r²SCAN predicts that V3AsTe3 (P63/m) has a F_vib(50 K) of 30 meV/atom, a F_vib(100 K) of 26 meV/atom, a F_vib(200 K) of 7 meV/atom, a F_vib(298 K) of -23 meV/atom, a F_vib(600 K) of -159 meV/atom and a F_vib(1000 K) of -398 meV/atom.
r²SCAN gives Sc3Rh4Ga (R-3m) a reflectance at a wavelength of 450 nm of 36 %, a reflectance at a wavelength of 550 nm of 44 %, a reflectance at a wavelength of 633 nm of 51 % and a reflectance at a wavelength of 650 nm of 53 %.
r²SCAN gives BiAlRhO6 (P-31c) (at 600 K) a grain-interior phonon thermal conductivity parallel to a at 100 nm grain size of 4.0 W/m-K, a b-axis κ_ph within one 100 nm crystallite of 4.0 W/m-K and a single-grain lattice thermal conductivity κ_l (c axis, 100 nm grain) of 3.9 W/m-K.
r²SCAN gives Ca5Cu4 (P2_1/c) a Drude plasma frequency of 2.90 eV, a √⟨v_F²⟩ of 4.09 ×10⁵ m/s, a ρ_0 × λ of 25.3 ×10⁻¹⁶ Ω m², a lowest free-carrier plasma energy of 2.79 eV, a maximum plasma frequency of 3.10 eV and a resistivity–mean free path product along the best axis of 22.6 ×10⁻¹⁶ Ω m².